Simulation summary

ZnMn2SnO6 (No. 146)
functional: r2SCAN+U shifted to the HSE06 gap
static refractive index n(0): 2.62
ion-clamped dielectric constant: 6.84
real part of the complex refractive index at 589 nm: 3.11
birefringence Δn at long wavelengths: 0.006
birefringence (λ = 589 nm): 0.753
direct absorption edge (α = 1 μm⁻¹): 1.66 eV

Rb3TeO4F (No. 215)
functional: r2SCAN shifted to the HSE06 gap
static refractive index n(0): 1.56
ion-clamped dielectric constant: 2.42
real part of the complex refractive index at 589 nm: 1.57
Abbe no.: 44
direct absorption edge (α = 1 μm⁻¹): 5.15 eV
calculated E_onset − Eg: 0.05 eV

Ba2Sr2Bi2S (No. 139)
functional: r2SCAN+rVV10 shifted to the HSE06 gap
static refractive index n(0): 2.98
ion-clamped dielectric constant: 8.86
real part of the complex refractive index at 589 nm: 3.62
birefringence Δn at long wavelengths: 0.169
birefringence (λ = 589 nm): 0.057
direct absorption edge (α = 1 μm⁻¹): 1.19 eV

Sr2PtAmO6 (No. 14)
functional: r2SCAN shifted to the HSE06 gap
static refractive index n(0): 2.46
ion-clamped dielectric constant: 6.05
real part of the complex refractive index at 589 nm: 3.26
birefringence Δn at long wavelengths: 0.037
birefringence (λ = 589 nm): 0.546
direct absorption edge (α = 1 μm⁻¹): 2.04 eV